Calculated properties

| Formula | Symmetry | Functional | net magnetic moment μ [μB/atom] |
|---|---|---|---|
| MgFeIr2 | Fm-3m | r2SCAN | 1.04 |